Compound  Symmetry  Case  Theory  Remark  Result
Ta3MgB8  P6/mmm  -  HSE06  -  DOS within ~0.4 eV of EF 0.206 states/eV per atom; G_VRH 208.6 GPa; VRH Young's modulus 491.2 GPa; stiffness matrix element C11 623.9 GPa; stiffness matrix element C12 86.11 GPa; stiffness matrix element C13 117.5 GPa
Y3ZnCd2In6  C2/m  -  HSE06  -  DOS within ~0.4 eV of EF 0.305 states/eV per atom; highest zone-center phonon frequency of the computed cell 179.8 1/cm; enthalpy of mixing ΔH_mix from the P4/mmm end members YZnIn2 and YCdIn2 2.686 meV/atom
Hf3Zr3PtPd  R-3  2 + 2 superlattice  r2SCAN-L  -  DOS within ~0.4 eV of EF 1.046 states/eV per atom
MoGeO2  C2/m  -  MS0  doubtful  DOS within ~0.4 eV of EF 0.399 states/eV per atom
Ni4Sr3BaSi4  I4mm  -  r2SCAN+SOC  -  DOS within ~0.4 eV of EF 0.649 states/eV per atom
Ca2ScMoO6  C2/m  -  r2SCAN+D3(BJ)  -  DOS within ~0.4 eV of EF 0.215 states/eV per atom; spin polarisation of the electronic states near the Fermi level 92.07 %; largest on-site spin moment 0.602 μB
NiCoIr2  I-4m2  -  r2SCAN+rVV10  -  DOS within ~0.4 eV of EF 1.230 states/eV per atom
Nb2W2S5Te3  Pm  Ta substituting for Nb (4-fold site), 1 in 4  rVV10  -  DOS within ~0.4 eV of EF 0.436 states/eV per atom
TaV2  P63/mmc  neutral Ta vacancy, 36-atom cell  MS-PBEl  -  DOS within ~0.4 eV of EF 1.102 states/eV per atom
Pd3Ta  R-3m  -  AM05  -  DOS within ~0.4 eV of EF 1.323 states/eV per atom
1T-TaTe2  P-3m1  -  HSEsol  -  DOS within ~0.4 eV of EF 0.477 states/eV per atom
BiAu4In4Sb3  P-43m  -  r2SCAN-L  doubtful  DOS within ~0.4 eV of EF 0.562 states/eV per atom
In3S4  Fd-3m  (001) biaxial strain, ε = +2%  AM05  -  DOS within ~0.4 eV of EF 0.337 states/eV per atom
PdHfGe  P63mc  In_Ge center, substituted fraction x = 1/12  BEEF-vdW  -  DOS within ~0.4 eV of EF 0.286 states/eV per atom
BiY4Te3  Pmmm  -  PBEsol  -  DOS within ~0.4 eV of EF 0.503 states/eV per atom; ΔE vs. I4/mmm order 1.387 meV/atom
Sr2Ge3Se8  C2/m  at 1 GPa  LDA  -  DOS within ~0.4 eV of EF 0.339 states/eV per atom
Mo2W3Ta2  C2/m  Hf_Ta center, substituted fraction x = 1/8  HISS  -  DOS within ~0.4 eV of EF 0.453 states/eV per atom
AlHfZr4N6  C2/m  (001) biaxial strain, ε = +0.5%  r2SCAN+SOC  -  DOS within ~0.4 eV of EF 0.254 states/eV per atom
ZnTi3CN  P-3m1  Zn_Ti⁰ center (next to 3 N), supercell of 48 atoms  PBEsol  -  DOS within ~0.4 eV of EF 0.463 states/eV per atom
Sr2GeTe5  Cm  -  HSE06  -  DOS within ~0.4 eV of EF 0.106 states/eV per atom
TiScMgS4  Imma  Sc_Mg⁰ center, supercell of 28 atoms  HSE06  -  DOS within ~0.4 eV of EF 0.084 states/eV per atom; spin polarisation of the electronic states near the Fermi level 82.46 %; cell spin magnetic moment 5 μB; largest on-site spin moment 1.088 μB
CdO  Fm-3m  -  LDA  -  DOS within ~0.4 eV of EF 0.288 states/eV per atom
SnPtBaGe2  I4mm  Pd_Pt center, substituted fraction x = 1/5  r2SCAN  -  DOS within ~0.4 eV of EF 0.349 states/eV per atom
Rh2InSi  P4/mmm  -  AM05  -  DOS within ~0.4 eV of EF 0.330 states/eV per atom
Al2Cu2Co  I4mm  Mn_Co center, substituted fraction x = 1/5  r2SCAN  -  DOS within ~0.4 eV of EF 0.390 states/eV per atom; spin polarisation of the electronic states near the Fermi level -21.42 %; cell spin magnetic moment 7.001 μB; largest on-site spin moment 3.531 μB
purple gold (AuAl2)  -  Ga_Au center, doped with 12.5% gallium  PBEsol  -  DOS within ~0.4 eV of EF 0.260 states/eV per atom
Au3Mg4Ge  P4/mmm  Mg_Au⁰ center (next to 6 Au and 8 Mg), supercell of 32 atoms  TM  -  DOS within ~0.4 eV of EF 0.287 states/eV per atom
Co3Ru3Ta2  P4mm  Pt_Co center (next to 4 Co, 4 Ru and 4 Ta), substituted fraction x = 1/12  r2SCAN  -  DOS within ~0.4 eV of EF 0.974 states/eV per atom
IrZrP  Pnma  -  optB88-vdW  -  DOS within ~0.4 eV of EF 0.249 states/eV per atom
PbAgNa2Cl6  R3  F_Cl center (site 2 of 2), substituted fraction x = 1/24  HSE06  doubtful: the cells may differ in a second way, such as a distortion that only some of them made, so their differences needn't come from the stated change  DOS within ~0.4 eV of EF 0.167 states/eV per atom
Al3GaMn4  Pmmm  ferromagnetic order  r2SCAN+rVV10  -  DOS within ~0.4 eV of EF 0.510 states/eV per atom; spin polarisation of the electronic states near the Fermi level -37.13 %; largest on-site spin moment 2.917 μB
Ta2ZrHf3N6  C2  -  PBEsol  -  DOS within ~0.4 eV of EF 0.337 states/eV per atom; highest zone-center phonon frequency of the computed cell 588.8 1/cm